Computed values

## InAlAsSb (space group P3m1, #156)
DFT (PBE) results
unit cell volume: 120.0 Å³
number of formula units Z: 1

## CsKO2Cl (space group Cm, #8)
HSEsol+SOC results
unit cell volume (10 atoms): 265.3 Å³

## W3Mo (space group Pm-3n, #223)
DFT (PBEsol) results
unit cell volume: 127.0 Å³
number of formula units Z: 2

## Ta2AlB (space group P63/mmc, #194)
DFT (r2SCAN) results
unit cell volume: 120.2 Å³
number of formula units Z: 2

## NiPtGe4 (space group P21212, #18)
MACE-MPA-0 (machine-learned potential) results
unit cell volume (12 atoms): 204.8 Å³

## barium silicide (space group P6/mmm, #191)
TPSS results
volume of the unit cell: 74.11 Å³
number of formula units Z: 1
volume per atom: 24.70 Å³

## Cd7BeSeTe7 (space group R3m)
DFT (PBEsol) results
unit cell volume (hexagonal axes): 1533 Å³
number of formula units Z: 3
volume per atom: 31.94 Å³

## AgNS3 (space group R3c, #161)
SevenNet-l3i5 (machine-learned potential) results
unit cell volume (hexagonal axes, 30 atoms): 577.7 Å³
volume per atom: 19.26 Å³

## FeCo2Pt (space group Pmm2, #25)
PET-OMat-S (machine-learned potential) results
cell volume V (4 atoms): 49.74 Å³

## NiAu5 (space group Amm2, #38)
DFT (r2SCAN) results
conventional cell volume (Z = 2): 199.1 Å³
volume per atom: 16.59 Å³

## LuBeF5 (space group C2/c, #15)
DFT (r2SCAN) results
unit-cell volume (Z = 4): 410.8 Å³

## MoRuSi (space group F-43m)
DFT (PBEsol) results
volume of the conventional unit cell (12 atoms): 190.5 Å³

## Sc4NiPt2Co (space group R-3m, #166)
DFT (r2SCAN) results
unit cell volume (hexagonal axes, 24 atoms): 399.1 Å³

## VZrC2 (space group R-3m)
SevenNet-0 (machine-learned potential) results
unit cell volume (hexagonal axes): 132.0 Å³
number of formula units Z: 3
volume per atom: 11.00 Å³

## Pb2MgS2Se (space group P-3m1)
OFR2 results
cell volume: 142.5 Å³
number of atoms in the cell: 6

## Re2WMoO12 (space group P4mm, #99)
DFT (PBEsol) results
cell volume V: 214.3 Å³
number of formula units Z: 1